{"formula": "BaLiP", "sg": "P6_3/mmc", "xc": "r²SCAN, of the electrons alone, at long wavelengths", "optical anisotropy Δn": 0.216, "refraction index": 2.732}
{"formula": "SnTl2S3", "sg": "C2/m", "xc": "r²SCAN, of the electrons alone, at long wavelengths", "optical anisotropy Δn": 0.105, "refraction index": 2.756}
{"formula": "cinnabar (HgS)", "sg": "P3121", "xc": "r²SCAN, of the electrons alone, at long wavelengths", "optical anisotropy Δn": 0.306, "refraction index": 2.765, "lab value": "size of the birefringence = 0.347 (cinnabar, at 589 nm, mean value, natural mineral), refractive index = 2.9 (vermilion, pigment, visible light)"}
{"formula": "Na2PdAs2", "sg": "Cmcm", "xc": "r²SCAN, of the electrons alone, at long wavelengths", "optical anisotropy Δn": 0.938, "refraction index": 3.641}
{"formula": "BaBr2Cl4", "sg": "C2/m", "xc": "r²SCAN, of the electrons alone, at long wavelengths", "optical anisotropy Δn": 0.945}
{"formula": "ZnLiP", "sg": "F-43m", "xc": "HSE06, of the electrons alone, at long wavelengths", "optical anisotropy Δn": 0.000, "refraction index": 2.890}
{"formula": "IrNaS2", "sg": "Fd-3m", "xc": "r²SCAN, of the electrons alone, at long wavelengths", "optical anisotropy Δn": 0.000, "refraction index": 2.971}
{"formula": "KBe2BO3F2", "sg": "R-3c", "xc": "r²SCAN, of the electrons alone, at long wavelengths", "optical anisotropy Δn": 0.080, "refraction index": 1.480, "lab value": "KBe2BO3F2 (R32): size of the birefringence = 0.08 (single crystal, at 200 nm), refractive index = 1.487 (at 400 nm, in the basal plane)"}
{"formula": "HoOCl", "sg": "P4/nmm", "xc": "r²SCAN, of the electrons alone, at long wavelengths", "optical anisotropy Δn": 0.062, "refraction index": 2.009}
{"formula": "TiPrO2N", "sg": "P2_12_12_1", "xc": "r²SCAN, of the electrons alone, at long wavelengths", "optical anisotropy Δn": 0.332, "refraction index": 2.696}
{"formula": "Bi2SeS2", "sg": "R-3m", "xc": "r²SCAN, of the electrons alone, at long wavelengths", "optical anisotropy Δn": 0.943, "refraction index": 3.599}
{"formula": "SrRbCl3", "sg": "Pnma", "xc": "r²SCAN, of the electrons alone", "optical anisotropy Δn": 0.007, "refraction index": 1.568}
{"formula": "AgTe", "sg": "P2_1/c", "xc": "r²SCAN, of the electrons alone, at long wavelengths", "optical anisotropy Δn": 0.721, "refraction index": 3.840}
{"formula": "Al2Ca3Na2F14", "sg": "I2_13", "xc": "r²SCAN, of the electrons alone, at long wavelengths", "optical anisotropy Δn": 0.000, "refraction index": 1.410}
{"formula": "TaO2(ClO2)", "sg": "C2/m", "xc": "r²SCAN, of the electrons alone, at long wavelengths", "optical anisotropy Δn": 0.520, "refraction index": 2.013}
{"formula": "K2UO4", "sg": "I4/mmm", "xc": "r²SCAN, of the electrons alone, at long wavelengths", "optical anisotropy Δn": 0.240, "refraction index": 1.893}